Computed values

formula, space group, system, theory, remark, result
BeZn3Te4, "P-43m, no. 215", -, r²SCAN+rVV10, -, energy above the hull (EAH) 12 meV per atom; energy of cohesion 2.87 eV per atom; volumetric mass density 5.58 g cm⁻³; E_form (SOC) -0.494 eV per atom
Ti4LiN5, "I4/m, no. 87", -, PBEsol, -, formation energy from the elements -1.7 eV per atom
"amorphous silicon germanium boron oxide (Ge/(Si+Ge+B) = 0.2, B/(Si+Ge+B) = 0.12)", -, -, r²SCAN+rVV10, a learned potential made the glass, gravimetric density 2.454 g cm⁻³; Young's modulus 56.783 GPa; avg. CN of cations 3.872; average bond length d_avg 1.623 Å; energy of formation from the elements -2.663 eV per atom
In5AgSe8, "P-42m, no. 111", "Mg-for-In substitution (Mg(In)), 1b position, fractional coordinates 0.5, 0.5, 0.5, optimal growth conditions for forming the defect", r²SCAN+rVV10 with HSE06 band edges, -, E_form (EF at midgap) 0.29 eV
Pt7HfCa2As3, "I-4m2, no. 119", -, r2SCAN, -, mean Bader effective charge QB of Ca 1.46 e; mean Bader effective charge QB of Hf 2.03 e; mean Bader effective charge QB of Pt -0.66 e; mean Bader effective charge QB of As -0.11 e
Au4MgSc2Ca, "R-3m, no. 166", -, r2SCAN, -, λ at the reflectance dip 460 nm; minimum reflectance of the dip 42 %
I-42d CuAlS2(110) on P-4m2 Si3Ge(112) [diamond structure (110)], -, -, r²SCAN+rVV10 with HSE06 band edges, not checked against measurements, valence band step from Si3Ge to CuAlS2 -1.47 eV; conduction band step from Si3Ge to CuAlS2 0.84 eV
MgAg2SiTe4, "I-4, no. 82", temperature: 300, Boltzmann equation in r²SCAN+rVV10, -, "lattice thermal conductivity (κxx + κyy + κzz)/3 at 300 K (r2SCAN, BTE) 0.85 W m⁻¹ K⁻¹; r2SCAN BTE phonon thermal conductivity κph in the direction of poorest heat conduction at 300 K 0.81 W m⁻¹ K⁻¹; max/min LTC anisotropy at 300 K (DFT-r2SCAN + BTE) 1.07; r2SCAN Boltzmann-equation mean phonon linewidth relative to frequency at 300 K 4.09 %; fraction of the phonon thermal conductivity carried by interband tunneling at 300 K (r2SCAN BTE) 10.73 %"
Tb2SiCl2, "P-3m1, no. 164", H in an interstitial position (H(i)), r²SCAN+rVV10 with HSE06 band edges, 4f levels left out, (+1/0) defect level above the top of the valence band 0.18 eV; (+1/0) defect level below the bottom of the conduction band 0.01 eV
Pnnm OsP2(101) on Fm-3m NaBr(100), -, -, r²SCAN+rVV10 with HSE06 band edges, -, valence band step from NaBr to OsP2 2.41 eV; conduction band step from NaBr to OsP2 -1.55 eV
CuCoZrHf, "Amm2, no. 38", -, r2SCAN, -, formation energy from the elements -0.2 eV per atom
NbV5P6O24, "P1, no. 1", -, r²SCAN+U, -, magnetic moment per atom 0.1 Bohr magnetons per atom